| formula | symmetry | theory | result |
|---|---|---|---|
| HfRuIr₂ | P4/mmm | DFT (r2SCAN) | EFG asymmetry (Hf) 0.00; EFG asymmetry (Ru) 0.00 |
| CoRh₆Pt₂ | C2/m | DFT (r2SCAN) | EFG asymmetry (Co) 0.46 |
| La₃NiPt₂Zn₃ | P-62m | DFT (r2SCAN) | EFG asymmetry (La) 0.94; magnitude of CQ(La) 23.7 MHz; max. NQR freq. (La) 4.60 MHz; main component Vzz of the EFG tensor at Zn 3.26 ×10²¹ V/m²; EFG asymmetry (Zn) 0.08 |
| MgAg₂Al | P4/mmm | DFT (r2SCAN) | EFG asymmetry (Al) 0.00; magnitude of CQ(Al) 1.52 MHz; max. NQR freq. (Al) 0.455 MHz |
| Cs₂B₆H₆ | Fm-3m | DFT (r2SCAN) | EFG asymmetry (H) 0.00; magnitude of CQ(H) 0.134 MHz; max. NQR freq. (H) 0.101 MHz |